Calculated properties

crystal & symmetry & theory & result \\
\hline
Sr$_2$Pd$_4$InBi$_3$ & P-4m2, tetragonal & r2SCAN+rVV10 & imaginary dielectric function ε$_2$ (interband only) at 3 eV 7.6; imaginary dielectric function ε$_2$ (interband only) at 5 eV 6.8 \\
Ba3SnN & Pm-3m & r2SCAN+rVV10 & imaginary dielectric function ε$_2$ (interband only) at 0.5 eV 9.2; imaginary dielectric function ε$_2$ (interband only) at 0.75 eV 4.3; imaginary dielectric function ε$_2$ (interband only) at 1 eV 1.7; imaginary dielectric function ε$_2$ (interband only) at 1.25 eV 2.1; imaginary dielectric function ε$_2$ (interband only) at 1.5 eV 3.6; imaginary dielectric function ε$_2$ (interband only) at 2 eV 6.5 \\
PrPdGa & Pnma, orthorhombic & r2SCAN & imaginary dielectric function ε$_2$ (interband only) at 3 eV 10; imaginary dielectric function ε$_2$ (interband only) at 5 eV 6.9 \\
CuP$_4$ & P2$_1$/c, monoclinic & r2SCAN & imaginary dielectric function ε$_2$ (interband only) at 3 eV 13; imaginary dielectric function ε$_2$ (interband only) at 5 eV 14 \\